{"compound": "monoclinic Y2WO6", "system": "n-type carriers", "method": "HSE06 + spin-orbit coupling", "remark": "The electrons are so heavy that they may hop rather than move in bands, which the calculation assumes", "Seebeck coefficient at room temperature and a carrier concentration of 1e+18 cm⁻³ [μV/K]": -758, "Seebeck coefficient at room temperature and a carrier concentration of 1e+19 cm⁻³ [μV/K]": -560, "Seebeck coefficient at room temperature and a carrier concentration of 1e+20 cm⁻³ [μV/K]": -362, "Seebeck coefficient at room temperature and a carrier concentration of 1e+21 cm⁻³ [μV/K]": -166}
{"compound": "ordered Cd0.8Zn0.2Te", "space_group": "R3m", "system": "n-type carriers", "method": "HSE06 + spin-orbit coupling", "Seebeck coefficient at room temperature and a carrier concentration of 1e+18 cm⁻³ [μV/K]": -211, "Seebeck coefficient at room temperature and a carrier concentration of 1e+19 cm⁻³ [μV/K]": -71, "Seebeck coefficient at room temperature and a carrier concentration of 1e+20 cm⁻³ [μV/K]": -18}
{"compound": "BaZnO2", "space_group": "Cmcm", "system": "holes", "method": "HSE06 + spin-orbit coupling", "Seebeck coefficient at room temperature and a carrier concentration of 1e+18 cm⁻³ [μV/K]": 661, "Seebeck coefficient at room temperature and a carrier concentration of 1e+19 cm⁻³ [μV/K]": 463, "Seebeck coefficient at room temperature and a carrier concentration of 1e+20 cm⁻³ [μV/K]": 266, "Seebeck coefficient at room temperature and a carrier concentration of 1e+21 cm⁻³ [μV/K]": 84}
{"compound": "La3CuSiSe7", "space_group": "P63", "system": "holes", "method": "r²SCAN + spin-orbit coupling", "Seebeck coefficient at room temperature and a carrier concentration of 1e+18 cm⁻³ [μV/K]": 524, "Seebeck coefficient at room temperature and a carrier concentration of 1e+19 cm⁻³ [μV/K]": 330, "Seebeck coefficient at room temperature and a carrier concentration of 1e+20 cm⁻³ [μV/K]": 166, "Seebeck coefficient at room temperature and a carrier concentration of 1e+21 cm⁻³ [μV/K]": 47}
{"compound": "ordered AgTe0.5S1.5", "space_group": "Cc", "system": "holes", "method": "r²SCAN + spin-orbit coupling", "Seebeck coefficient at room temperature and a carrier concentration of 1e+18 cm⁻³ [μV/K]": 628, "Seebeck coefficient at room temperature and a carrier concentration of 1e+19 cm⁻³ [μV/K]": 430, "Seebeck coefficient at room temperature and a carrier concentration of 1e+20 cm⁻³ [μV/K]": 239, "Seebeck coefficient at room temperature and a carrier concentration of 1e+21 cm⁻³ [μV/K]": 94}
{"compound": "WGe2", "space_group": "I4/mmm", "system": "holes", "method": "HSE06 + spin-orbit coupling", "Seebeck coefficient at room temperature and a carrier concentration of 1e+18 cm⁻³ [μV/K]": -6, "Seebeck coefficient at room temperature and a carrier concentration of 1e+19 cm⁻³ [μV/K]": -6, "Seebeck coefficient at room temperature and a carrier concentration of 1e+20 cm⁻³ [μV/K]": -5, "Seebeck coefficient at room temperature and a carrier concentration of 1e+21 cm⁻³ [μV/K]": 10}
{"compound": "wurtz-stannite Li2CdGeO4", "system": "n-type carriers", "method": "HSE06 + spin-orbit coupling", "Seebeck coefficient at room temperature and a carrier concentration of 1e+18 cm⁻³ [μV/K]": -368, "Seebeck coefficient at room temperature and a carrier concentration of 1e+19 cm⁻³ [μV/K]": -181, "Seebeck coefficient at room temperature and a carrier concentration of 1e+20 cm⁻³ [μV/K]": -53}
{"compound": "In2Se2S", "space_group": "C2/m", "system": "n-type carriers", "method": "r²SCAN + spin-orbit coupling", "Seebeck coefficient at room temperature and a carrier concentration of 1e+18 cm⁻³ [μV/K]": -264, "Seebeck coefficient at room temperature and a carrier concentration of 1e+19 cm⁻³ [μV/K]": -104, "Seebeck coefficient at room temperature and a carrier concentration of 1e+20 cm⁻³ [μV/K]": -83, "Seebeck coefficient at room temperature and a carrier concentration of 1e+21 cm⁻³ [μV/K]": -33}
{"compound": "SrIn2", "space_group": "P63/mmc", "system": "holes", "method": "r²SCAN + spin-orbit coupling", "remark": "The undoped crystal's own electrons and holes change the coefficient by 10 μV/K or more up to 10²⁰ per cm³ at 300 K, up to 10²⁰ at 600 K and up to 10²⁰ at 900 K, and the second set's often at heavier doping and lower temperature too. Those values, of which some even have their sign reversed, hang on the overlap, and on giving electrons and holes the same relaxation time. r2SCAN can close a real gap. HSE06 gives these bands no gap", "Seebeck coefficient at room temperature and a carrier concentration of 1e+18 cm⁻³ [μV/K]": -21, "Seebeck coefficient at room temperature and a carrier concentration of 1e+19 cm⁻³ [μV/K]": -21, "Seebeck coefficient at room temperature and a carrier concentration of 1e+20 cm⁻³ [μV/K]": -20, "Seebeck coefficient at room temperature and a carrier concentration of 1e+21 cm⁻³ [μV/K]": 17}
{"compound": "monoclinic BiScO3", "system": "holes", "method": "HSE06 + spin-orbit coupling", "Seebeck coefficient at room temperature and a carrier concentration of 1e+18 cm⁻³ [μV/K]": 633, "Seebeck coefficient at room temperature and a carrier concentration of 1e+19 cm⁻³ [μV/K]": 435, "Seebeck coefficient at room temperature and a carrier concentration of 1e+20 cm⁻³ [μV/K]": 244, "Seebeck coefficient at room temperature and a carrier concentration of 1e+21 cm⁻³ [μV/K]": 98}
{"compound": "SnN2S2", "space_group": "C2/m", "system": "holes", "method": "HSE06 + spin-orbit coupling", "Seebeck coefficient at room temperature and a carrier concentration of 1e+18 cm⁻³ [μV/K]": 693, "Seebeck coefficient at room temperature and a carrier concentration of 1e+19 cm⁻³ [μV/K]": 495, "Seebeck coefficient at room temperature and a carrier concentration of 1e+20 cm⁻³ [μV/K]": 298, "Seebeck coefficient at room temperature and a carrier concentration of 1e+21 cm⁻³ [μV/K]": 110}
{"compound": "MgCdO2", "space_group": "Cm", "system": "electrons", "method": "r²SCAN + spin-orbit coupling", "Seebeck coefficient at room temperature and a carrier concentration of 1e+18 cm⁻³ [μV/K]": -326, "Seebeck coefficient at room temperature and a carrier concentration of 1e+19 cm⁻³ [μV/K]": -146, "Seebeck coefficient at room temperature and a carrier concentration of 1e+20 cm⁻³ [μV/K]": -41}
{"compound": "monoclinic SiP2O7", "system": "n-type carriers", "method": "r²SCAN + spin-orbit coupling", "Seebeck coefficient at room temperature and a carrier concentration of 1e+18 cm⁻³ [μV/K]": -410, "Seebeck coefficient at room temperature and a carrier concentration of 1e+19 cm⁻³ [μV/K]": -219, "Seebeck coefficient at room temperature and a carrier concentration of 1e+20 cm⁻³ [μV/K]": -72}
{"compound": "Pd2As", "space_group": "Cmc21", "system": "n-type carriers", "method": "r²SCAN + spin-orbit coupling", "remark": "The undoped crystal's own electrons and holes change the coefficient by 10 μV/K or more up to 10²¹ per cm³ at 300 K, up to 10²¹ at 600 K and up to 10²¹ at 900 K, and the second set's often at heavier doping and lower temperature too. Those values hang on the overlap, and on giving electrons and holes the same relaxation time. r2SCAN can close a real gap. HSE06 gives these bands no gap", "Seebeck coefficient at room temperature and a carrier concentration of 1e+18 cm⁻³ [μV/K]": -8, "Seebeck coefficient at room temperature and a carrier concentration of 1e+19 cm⁻³ [μV/K]": -8, "Seebeck coefficient at room temperature and a carrier concentration of 1e+20 cm⁻³ [μV/K]": -8, "Seebeck coefficient at room temperature and a carrier concentration of 1e+21 cm⁻³ [μV/K]": -5}
{"compound": "InGaS3", "space_group": "Cmc21", "system": "electrons", "method": "r²SCAN + spin-orbit coupling", "Seebeck coefficient at room temperature and a carrier concentration of 1e+18 cm⁻³ [μV/K]": -316, "Seebeck coefficient at room temperature and a carrier concentration of 1e+19 cm⁻³ [μV/K]": -139, "Seebeck coefficient at room temperature and a carrier concentration of 1e+20 cm⁻³ [μV/K]": -44, "Seebeck coefficient at room temperature and a carrier concentration of 1e+21 cm⁻³ [μV/K]": -47}
{"compound": "CaRh2B2", "space_group": "Fddd", "system": "holes", "method": "HSE06 + spin-orbit coupling", "Seebeck coefficient at room temperature and a carrier concentration of 1e+18 cm⁻³ [μV/K]": 3, "Seebeck coefficient at room temperature and a carrier concentration of 1e+19 cm⁻³ [μV/K]": 3, "Seebeck coefficient at room temperature and a carrier concentration of 1e+20 cm⁻³ [μV/K]": 3, "Seebeck coefficient at room temperature and a carrier concentration of 1e+21 cm⁻³ [μV/K]": 9}